At the DFT (r2SCAN) level, Mg3 Pt1 Si2 Y3 [P$\bar{6}$2m] shows an interband ε2 (0.5 eV) of 27, an interband ε2 (0.75 eV) of 28, an interband ε2 (1 eV) of 28, an interband ε2 (1.25 eV) of 18, an interband ε2 (1.5 eV) of 19 and an interband ε2 (2 eV) of 19. According to DFT (r2SCAN), Ge1 Pd1 Pt2 [Fmmm] has an interband ε2 (0.5 eV) of 57, an interband ε2 (0.75 eV) of 43, an interband ε2 (1 eV) of 34, an interband ε2 (1.25 eV) of 35, an interband ε2 (1.5 eV) of 42 and an interband ε2 (2 eV) of 33. According to DFT (r2SCAN), Ta1 Ti1 W4 [Cmmm] has an interband ε2 (0.5 eV) of 47, an interband ε2 (0.75 eV) of 34, an interband ε2 (1 eV) of 37, an interband ε2 (1.25 eV) of 39, an interband ε2 (1.5 eV) of 30 and an interband ε2 (2 eV) of 24. According to DFT (r2SCAN), Bi1 In5 Mg6 [Cmmm] has an interband ε2 (3 eV) of 8.7 and an interband ε2 (5 eV) of 1.6. According to r²SCAN+rVV10, La2Sb2TeS [P4mm] has an interband ε2 (0.5 eV) of 1.3, an interband ε2 (0.75 eV) of 1.1, an interband ε2 (1 eV) of 13, an interband ε2 (1.25 eV) of 10, an interband ε2 (1.5 eV) of 5.2 and an interband ε2 (2 eV) of 3.8. At the DFT (r2SCAN) level, Rh5 Si1 Ti2 [Pbam] shows an interband ε2 (0.5 eV) of 44, an interband ε2 (0.75 eV) of 32, an interband ε2 (1 eV) of 33, an interband ε2 (1.25 eV) of 30, an interband ε2 (1.5 eV) of 30 and an interband ε2 (2 eV) of 31. According to DFT (r2SCAN), Ca3Ag4Sn2 [C2/m] has an interband ε2 (3 eV) of 5.9 and an interband ε2 (5 eV) of 5.0. At the DFT (r2SCAN) level, La1 Rh2 Y1 [P4/mmm] shows an interband ε2 (0.5 eV) of 76, an interband ε2 (0.75 eV) of 48, an interband ε2 (1 eV) of 33, an interband ε2 (1.25 eV) of 24, an interband ε2 (1.5 eV) of 20 and an interband ε2 (2 eV) of 13. At the DFT (r2SCAN) level, Mg4PdGa3 [Pmm2] shows an interband ε2 (0.5 eV) of 79, an interband ε2 (0.75 eV) of 52, an interband ε2 (1 eV) of 39, an interband ε2 (1.25 eV) of 32, an interband ε2 (1.5 eV) of 28 and an interband ε2 (2 eV) of 29. At the DFT (r2SCAN) level, Cu1 In3 Pd2 Sc3 [P$\bar{6}$2m] shows an interband ε2 (0.5 eV) of 19, an interband ε2 (0.75 eV) of 11, an interband ε2 (1 eV) of 39, an interband ε2 (1.25 eV) of 48, an interband ε2 (1.5 eV) of 33 and an interband ε2 (2 eV) of 23. According to DFT (r2SCAN), La2 Mg4 Ni1 Pt1 [Amm2] has an interband ε2 (0.5 eV) of 61, an interband ε2 (0.75 eV) of 45, an interband ε2 (1 eV) of 29, an interband ε2 (1.25 eV) of 24, an interband ε2 (1.5 eV) of 24 and an interband ε2 (2 eV) of 24. At the DFT (r2SCAN) level, Co7 Ge6 Ti4 [Im$\bar{3}$m] shows an interband ε2 (0.5 eV) of 19, an interband ε2 (0.75 eV) of 27, an interband ε2 (1 eV) of 31, an interband ε2 (1.25 eV) of 42, an interband ε2 (1.5 eV) of 35 and an interband ε2 (2 eV) of 26.